First-principles data

Formula & Space group & Case & Theory & Remark & Result \\
\hline
Ni2PtFe & I-4m2, No. 119 & - & GGA-PBEsol & - & D(E) averaged from about 0.4 eV below to about 0.4 eV above EF 1.070 states/eV per atom; spin polarisation near the Fermi level -34.92 %; maximum spin magnetic moment on a single atom 2.863 μB \\
Zr3HfP2 & I4mm, No. 107 & same cell size and shape as HfTi3P2 & WC & - & D(E) averaged from about 0.2 eV below to about 0.2 eV above EF 0.464 states/eV per atom \\
Be2Ge2AsP3 & C2 & (001) surface, ending in half a plane of As over Be & r²SCAN & - & As surface-atom displacement along the outward normal, referenced to the slab center -0.10 Å \\
AgCs2As & Cmcm, No. 63 & under biaxial strain of +4.5% in the (001) plane, other dimensions fixed & GGA-PBEsol & doubtful & low-frequency dielectric constant 14.8 \\
Ba2InRuO6 & P-3m1 & - & r²SCAN & - & first-neighbor distance r(Ru–O) 1.94 Å; first-neighbor distance r(In–O) 2.09 Å; first-neighbor distance r(Ba–O) 2.82 Å \\
In4Mo & Im-3m, No. 229 & - & r²SCAN & - & interband part of Im ε(ω) at a photon energy of 3 eV 17; interband part of Im ε(ω) at a photon energy of 5 eV 7.2 \\
fcc Cu (111) covered by orthorhombic VB (010) & - & - & r²SCAN+rVV10 & - & W_sep 4.14 J m-2; d_min (film–substrate) 2.05 Å; work function of VB minus that of Cu 0.413 eV \\
Magnéli phase Ti8O15 & - & (001) slab, outermost layer O, subsurface Ti2O, from the bulk band edges & HSE06 & - & E_vac − E_CBM 3.43 eV \\
SnHPO4 & P21/c, No. 14 & substitutional sulfur on the oxygen site, Wyckoff position 4e at (0.49, 0.08, 0.77), chemical potentials fixed by the host's decomposition products & r²SCAN+rVV10 with HSE06 band edges & - & E_form (EF at midgap) 0.98 eV \\
CuAu-ordered InGaP2 & P-4m2 & (100) surface, ending in InP over GaP, from the bulk band edges & HSE06 & - & E_vac − E_CBM 3.65 eV \\
YScN2 & P2/m & neutral Y-on-Sc antisite (site 2 of 2), 24-atom cell & r²SCAN & - & calculated largest eigenvalue gap in the neighborhood of the Fermi level 0.414 eV; calculated electronic gap between occupied and empty levels 0.414 eV \\
Ga2Cu2PtPdTi2 & P-4m2, No. 115 & - & r²SCAN & - & optical reflectivity R at 450 nm 43 %; optical reflectivity R at 550 nm 44 %; optical reflectivity R at 633 nm 47 %; optical reflectivity R at 650 nm 48 % \\